Computed values

CaAg2MgF6 (calcium silver magnesium fluoride) (P2_1/c), electron transport; r2SCAN + SOC; Seebeck coefficient S at room temperature and doping concentration 1e+18 cm⁻³: -409 μV/K; Seebeck coefficient S at room temperature and doping concentration 1e+19 cm⁻³: -218 μV/K; Seebeck coefficient S at room temperature and doping concentration 1e+20 cm⁻³: -71 μV/K